Computed values

Task: estimate the r2SCAN result for CaAuMgZnGa (space group C2).
Answer: unit cell volume (10 atoms) 205.3 Å³

Q: What does r2SCAN+D3 give for Ba₂In₂Se₅ (space group Pbca)?
A: The unit cell volume is 2218 Å³ and the number of formula units Z is 8.

Task: estimate the PET-OMAD-S+D3(BJ) (machine-learned potential) result for MgZn₃S₂Te₂ (space group P3m1).
Answer: unit cell volume 188.4 Å³, number of formula units Z 1 and volume per atom 23.56 Å³

Q: What does PBEsol give for Ga₂SSe₂ (space group I4₁md)?
A: The unit cell volume is 543.2 Å³ and the number of formula units Z is 4.

Q: What does PBEsol give for FeCuSn (space group Cmcm)?
A: The unit cell volume (Z = 4) is 171.7 Å³ and the volume per atom is 14.31 Å³.

Q: What does PBEsol give for HgGaAlS₃Se (space group P1)?
A: The unit cell volume is 160.4 Å³ and the number of atoms in the cell is 7.

Q: What does r2SCAN give for Pd3Au2B (space group Immm)?
A: The unit cell volume is 177.4 Å³ and the number of formula units Z is 2.

Task: estimate the r2SCAN result for Zr₃NbAl₂C₂ (space group P3m1).
Answer: unit cell volume 132.6 Å³, number of atoms in the cell 8 and volume per atom 16.58 Å³

Q: What does r2SCAN give for L12 NbRh₃?
A: The unit cell volume (4 atoms) is 57.79 Å³.

Task: estimate the HSE12 result for Lu₂Se₃ (space group R-3c).
Answer: unit cell volume (hexagonal axes) 820.6 Å³ and number of atoms in the cell 30

Task: estimate the GFN1-xTB (tight binding) result for CSi3 (space group C2/m).
Answer: unit cell volume 264.0 Å³ and number of formula units Z 4

Task: estimate the r2SCAN result for V₂RuIrRh₈ (space group C2/m).
Answer: unit cell volume (24 atoms) 326.0 Å³